DFT-r2SCAN run on monoclinic ZrPd₂Pt₈ (C2/m) finished: mean Bader basin volume (Zr) = 11.0 Å³, mean Bader basin volume (Pd) = 14.3 Å³, mean Bader basin volume (Pt) = 16.5 Å³